Simulation summary

Calculations on C in Fd-3m, #227 (+1.6% strain along [001], no Poisson relaxation) with MEAM (force field) yield a strain-induced change in total energy of 2.836 meV/atom and a uniaxial stress σ (positive in tension) of 10.02 GPa.